Computed values

| formula | space group | system | functional | result |
|---|---|---|---|---|
| SrMn2F6 | #162 | (10-11) facet, 7.0 Å film | r2SCAN+rVV10 | surface EA 2.24 eV |
| LaRhAsF | #129 | (101) facet, 3.6 Å film | r²SCAN | surface EA 3.66 eV |
| HfMoO4 | #12 | (110) facet, O termination above Hf, from the bulk band edges | r2SCAN+U | surface EA 5.19 eV |
| alpha-GdB3O6 | - | (10-1) facet, 2 O termination above B, from the bulk band edges | r²SCAN | surface EA 2.56 eV |
| Bi2OSe2 | #129 | (102) facet, Bi termination above Bi and O, from the bulk band edges | r2SCAN+rVV10 | surface EA 3.42 eV |
| cubic CaZrF6 | #225 | (001) facet, 12.8 Å film | r2SCAN+D3(BJ)+SOC | surface EA 2.57 eV |
| Cd2OS | #8 | (30-1) facet, Cd termination above CdO2S2, from the bulk band edges | r²SCAN | surface EA 5.31 eV |
| TiVO4 | #12 | (110) facet, O termination above O and V, from the bulk band edges | r2SCAN+U | surface EA 4.70 eV |
| AgTl2VCl6 | - | slab cut parallel to the (10-10) plane, about 12 Å thick (on the ordered crystal's own axes) | r²SCAN | EA 5.00 eV |
| stannite-type Cu2MnSnSe4 | - | (110) facet, Cu2Se1.5 (out of Cu2Se2) termination above MnSnSe2, from the bulk band edges | r²SCAN | surface EA 5.35 eV |
| Zn5STe4 | #44 | (100) facet, 4.2 Å film | GGA-PBEsol | surface EA 3.02 eV |
| CuB4O7 | #63 | (010) facet, O termination above 2 B (out of B2O4), Cu, 4 O (out of B2O4) and 2 O, from the bulk band edges | HSE | surface EA 3.29 eV |